DFT results

Calculations on GaNi2Ca2C (space group Immm) with r²SCAN yield a bulk modulus B of 83 GPa.

Calculations on PtY2Si3 (space group P6/mmm) with r²SCAN yield a bulk modulus B of 117 GPa.

Calculations on GaTiGe (space group Cmcm) with r²SCAN yield a bulk modulus B of 116 GPa.

Calculations on MnSr5S6 (space group C2/m) with r2SCAN+rVV10 yield a bulk modulus B of 57 GPa.

Calculations on La2CCl (space group R-3m) with r²SCAN yield a bulk modulus B of 68 GPa.

Calculations on InAu2AgBa (space group I-4m2) with r²SCAN yield a bulk modulus B of 63 GPa.

With r²SCAN, we obtain for Au2PtMg3La3 (space group P-62m) a bulk modulus B of 65 GPa.

With EAM (force field), we obtain for AlCo2Fe2 (space group R-3m) a bulk modulus B of 152 GPa.